Simulation summary

crystal; space group; theory; result
orthorhombic TiRuIrPt; Pmmm; r2SCAN meta-GGA; "single-crystal elastic constant C11 422 GPa; single-crystal elastic constant C12 228 GPa; single-crystal elastic constant C13 213 GPa; single-crystal elastic constant C22 452 GPa; single-crystal elastic constant C23 185 GPa; single-crystal elastic constant C33 458 GPa"
Sc3Ni7Ga2; R-3m; r2SCAN meta-GGA; "single-crystal elastic constant C11 258 GPa; single-crystal elastic constant C12 97.5 GPa; single-crystal elastic constant C13 97.7 GPa; single-crystal elastic constant C33 289 GPa; single-crystal elastic constant C44 65.3 GPa; single-crystal elastic constant C14 12.7 GPa"
orthorhombic V4SiC2; Cmcm; r2SCAN meta-GGA; "single-crystal elastic constant C44 108 GPa; single-crystal elastic constant C55 183 GPa; single-crystal elastic constant C66 202 GPa"
triclinic Zn2In3Ga4; P-1; r2SCAN meta-GGA; "single-crystal elastic constant C11 67.1 GPa; single-crystal elastic constant C12 21.7 GPa; single-crystal elastic constant C13 32.1 GPa; single-crystal elastic constant C22 52.2 GPa; single-crystal elastic constant C23 33.8 GPa; single-crystal elastic constant C33 87.6 GPa"
monoclinic lithium ruthenate (Li2RuO3); C2/m; r2SCAN meta-GGA; single-crystal elastic constant C46 5.5 GPa
orthorhombic CaPdGa2Al; Imm2; r2SCAN meta-GGA; "single-crystal elastic constant C11 125 GPa; single-crystal elastic constant C12 33.0 GPa; single-crystal elastic constant C13 70.5 GPa; single-crystal elastic constant C22 127 GPa; single-crystal elastic constant C23 68.4 GPa; single-crystal elastic constant C33 130 GPa"
orthorhombic CeCoSi2; Cmcm; r2SCAN meta-GGA; "single-crystal elastic constant C11 181 GPa; single-crystal elastic constant C12 78.9 GPa; single-crystal elastic constant C13 52.6 GPa; single-crystal elastic constant C22 236 GPa; single-crystal elastic constant C23 88.8 GPa; single-crystal elastic constant C33 229 GPa"
Ba8IrPt3; R-3m; r²SCAN+rVV10; "single-crystal elastic constant C11 37.5 GPa; single-crystal elastic constant C12 14.2 GPa; single-crystal elastic constant C13 9.3 GPa; single-crystal elastic constant C33 13.9 GPa; single-crystal elastic constant C44 4.1 GPa; single-crystal elastic constant C14 1.5 GPa"
tetragonal Ni4Cu; I4/m; r2SCAN meta-GGA; single-crystal elastic constant C16 -37.7 GPa
tetragonal AuPb3; I-42m; r2SCAN meta-GGA; "single-crystal elastic constant C11 65.7 GPa; single-crystal elastic constant C12 51.3 GPa; single-crystal elastic constant C13 45.3 GPa; single-crystal elastic constant C33 68.6 GPa; single-crystal elastic constant C44 12.3 GPa; single-crystal elastic constant C66 18.2 GPa"
rhombohedral SnGeO3; R-3; r²SCAN+rVV10; "single-crystal elastic constant C11 211 GPa; single-crystal elastic constant C12 68.6 GPa; single-crystal elastic constant C13 10.7 GPa; single-crystal elastic constant C33 27.7 GPa; single-crystal elastic constant C44 16.3 GPa; single-crystal elastic constant C14 3.1 GPa"
tetragonal Sr2PdZn3Ga4; P-4m2; r2SCAN meta-GGA; "single-crystal elastic constant C11 108 GPa; single-crystal elastic constant C12 22.1 GPa; single-crystal elastic constant C13 54.2 GPa; single-crystal elastic constant C33 93.9 GPa; single-crystal elastic constant C44 31.3 GPa; single-crystal elastic constant C66 25.4 GPa"
monoclinic BiAuS2; Cm; r²SCAN+rVV10; "single-crystal elastic constant C44 17.2 GPa; single-crystal elastic constant C55 6.3 GPa; single-crystal elastic constant C66 13.7 GPa; single-crystal elastic constant C15 6.6 GPa; single-crystal elastic constant C25 -1.5 GPa; single-crystal elastic constant C35 -2.5 GPa"
orthorhombic MgGaAs; Cmcm; r2SCAN meta-GGA; "single-crystal elastic constant C44 38.2 GPa; single-crystal elastic constant C55 14.8 GPa; single-crystal elastic constant C66 50.0 GPa"
monoclinic La2Mg3Zn2; C2/m; r2SCAN meta-GGA; "single-crystal elastic constant C44 30.2 GPa; single-crystal elastic constant C55 9.8 GPa; single-crystal elastic constant C66 28.7 GPa; single-crystal elastic constant C15 4.1 GPa; single-crystal elastic constant C25 -5.8 GPa; single-crystal elastic constant C35 -5.9 GPa"
monoclinic Se3S2; Cc; r²SCAN+rVV10; "single-crystal elastic constant C11 16.0 GPa; single-crystal elastic constant C12 6.0 GPa; single-crystal elastic constant C13 10.6 GPa; single-crystal elastic constant C22 7.3 GPa; single-crystal elastic constant C23 1.3 GPa; single-crystal elastic constant C33 22.5 GPa"